We ran r²SCAN on AlGa2PdSc4 [R-3m, no. 166] and found that its ρλ product along the least favorable axis is 19.7 ×10⁻¹⁶ Ω m².

We ran r²SCAN on CoCaC2 [Cc, no. 9] and found that its ρλ product along the least favorable axis is 484 ×10⁻¹⁶ Ω m² and its spin polarization of the current is -100 %.

When Os2Nb2La [I4/mmm, no. 139] is calculated with r²SCAN, the ρλ product along the least favorable axis is 17.1 ×10⁻¹⁶ Ω m².

We ran r²SCAN on Au3Ag [Cmmm, no. 65] and found that its ρλ product along the least favorable axis is 9.83 ×10⁻¹⁶ Ω m².

We ran r²SCAN on Ga3AgTi5 [P63/mcm, no. 193] and found that its ρλ product along the least favorable axis is 48.9 ×10⁻¹⁶ Ω m² and its spin polarization of the current is 7 %.

When Al3CoZr2 [P63/mmc, no. 194] is calculated with r²SCAN, the ρλ product along the least favorable axis is 26.0 ×10⁻¹⁶ Ω m² and the spin polarization of the current is 17 %.

When Mn3Fe2RhAs3 [Amm2] is calculated with r²SCAN, the ρλ product along the least favorable axis is 29.1 ×10⁻¹⁶ Ω m² and the spin polarization of the current is 47 %.

When CuPt2Hf [I4/mmm, no. 139] is calculated with r²SCAN, the ρλ product along the least favorable axis is 19.8 ×10⁻¹⁶ Ω m².